* Zr4CuAl (space group No. 97): DFT (r2SCAN) Vzz at the Zr nucleus 7.97 ×10²¹ V/m², asymmetry parameter of the electric field gradient at Zr 0.92, abs(CQ) for Zr 33.9 MHz, highest Zr NQR frequency 9.09 MHz, Vzz at the Cu nucleus 3.00 ×10²¹ V/m², asymmetry parameter of the electric field gradient at Cu 0.00
* Sc4PS3 (space group I4/mmm): DFT (r2SCAN) Vzz at the P nucleus -1.32 ×10²¹ V/m², asymmetry parameter of the electric field gradient at P 0.00
* Na3VO2(HIO6)·5H2O (space group No. 2): r2SCAN+rVV10 Vzz at the V nucleus -5.07 ×10²¹ V/m², asymmetry parameter of the electric field gradient at V 0.27, abs(CQ) for V 6.38 MHz, highest V NQR frequency 1.36 MHz, Vzz at the I nucleus 12.3 ×10²¹ V/m², asymmetry parameter of the electric field gradient at I 0.17
* C4N4S4Cl2 (space group No. 61): r2SCAN+rVV10 Vzz at the Cl nucleus 36.5 ×10²¹ V/m², asymmetry parameter of the electric field gradient at Cl 0.13, abs(CQ) for Cl 72.2 MHz, highest Cl NQR frequency 36.2 MHz
* Ga4Al2Bi (space group No. 12): DFT (r2SCAN) Vzz at the Ga nucleus 5.17 ×10²¹ V/m², asymmetry parameter of the electric field gradient at Ga 0.56, abs(CQ) for Ga 21.4 MHz, highest Ga NQR frequency 11.2 MHz, Vzz at the Al nucleus -2.02 ×10²¹ V/m², asymmetry parameter of the electric field gradient at Al 0.31
* K8I3Br4Cl (space group R-3m): r2SCAN+rVV10 Vzz at the I nucleus -2.69 ×10²¹ V/m², asymmetry parameter of the electric field gradient at I 0.26, abs(CQ) for I 44.7 MHz, highest I NQR frequency 13.2 MHz, Vzz at the Cl nucleus 0.86 ×10²¹ V/m², asymmetry parameter of the electric field gradient at Cl 0.00
* La3Rh2Sn4 (space group No. 12): DFT (r2SCAN) Vzz at the Rh nucleus 4.77 ×10²¹ V/m², asymmetry parameter of the electric field gradient at Rh 0.76
* Zr5AuSb3 (space group No. 193): DFT (r2SCAN) Vzz at the Sb nucleus 4.06 ×10²¹ V/m², asymmetry parameter of the electric field gradient at Sb 0.44, abs(CQ) for Sb 53.3 MHz, highest Sb NQR frequency 15.5 MHz